Computed values

- RaSr2Se3 (P-3m1): r2SCAN+rVV10 E above hull 21 meV/atom, E_coh per atom 4.60 eV/atom, ρ_calc 5.31 g/cc, formation energy per atom including spin-orbit coupling -2.321 eV/atom
- C6H6KNaO7 (P-1, No. 2): r2SCAN+rVV10 E above hull 121 meV/atom, E_coh per atom 4.93 eV/atom, ρ_calc 1.96 g/cc
- HgHfF6 (R-3, No. 148): DFT (r2SCAN) E above hull 44 meV/atom, E_coh per atom 4.62 eV/atom, ρ_calc 6.29 g/cc, formation energy per atom including spin-orbit coupling -3.097 eV/atom
- Rb3BaMn2F9 (P-3m1, No. 164): r2SCAN+U E above hull 61 meV/atom, ρ_calc 4.09 g/cc
- Ba2LaZn2TaO8 (P4/mmm): DFT (r2SCAN) E above hull 30 meV/atom, E_coh per atom 5.83 eV/atom, ρ_calc 7.35 g/cc, formation energy per atom including spin-orbit coupling -2.854 eV/atom
- Li3NbS4 (I-43m, No. 217): DFT (r2SCAN) E above hull 0.0 meV/atom, E_coh per atom 4.23 eV/atom, ρ_calc 2.92 g/cc; vs measured: Li3NbS4 (rock salt): density = 2.92 g/cm³ (powder, mechanochemically prepared, may contain amorphous phase, gas pycnometry)
- KSn2VF8 (P-1, No. 2): r2SCAN+U+rVV10 E above hull 34 meV/atom, ρ_calc 4.28 g/cc, formation energy per atom including spin-orbit coupling -2.784 eV/atom
- Li4PtSiO6 (C2, No. 5): DFT (r2SCAN) E above hull 38 meV/atom, E_coh per atom 4.88 eV/atom, ρ_calc 5.70 g/cc, formation energy per atom including spin-orbit coupling -2.083 eV/atom
- CsKPaF6 (P-31c): DFT (r2SCAN) E above hull 57 meV/atom, E_coh per atom 5.12 eV/atom, ρ_calc 3.82 g/cc, formation energy per atom including spin-orbit coupling -3.651 eV/atom
- TmBi2O4I (P4/mmm, No. 123): DFT (r2SCAN) (remark: 4f levels left out) E above hull 0.0 meV/atom, ρ_calc 8.88 g/cc, formation energy per atom including spin-orbit coupling -2.025 eV/atom
- ZnSiTeO6 (P-31c, No. 163): DFT (r2SCAN) E above hull 62 meV/atom, E_coh per atom 4.61 eV/atom, ρ_calc 5.72 g/cc, formation energy per atom including spin-orbit coupling -1.774 eV/atom
- NbI3BrCl (P-1, No. 2): r2SCAN+rVV10 E above hull 7 meV/atom, E_coh per atom 3.15 eV/atom, ρ_calc 4.69 g/cc, formation energy per atom including spin-orbit coupling -0.821 eV/atom
- Sr2InNbO6 (Fm-3m, No. 225): DFT (r2SCAN) E above hull 39 meV/atom, E_coh per atom 5.81 eV/atom, ρ_calc 5.82 g/cc
- magnesite (magnesium carbonate) (R-3c, No. 167): DFT (r2SCAN) E above hull 0.0 meV/atom, E_coh per atom 5.78 eV/atom, ρ_calc 3.02 g/cc; vs measured: cohesive energy = 2707.7 kJ/mol (298 K), density = 2.96 g/cm³ (hexagonal, 293 K)
- C32H30N2O8 (P1, No. 1): r2SCAN+rVV10 E above hull 245 meV/atom, E_coh per atom 5.04 eV/atom, ρ_calc 1.39 g/cc
- Na2LaBiO4 (P2/m, No. 10): DFT (r2SCAN) E above hull 87 meV/atom, E_coh per atom 4.59 eV/atom, ρ_calc 6.12 g/cc, formation energy per atom including spin-orbit coupling -2.062 eV/atom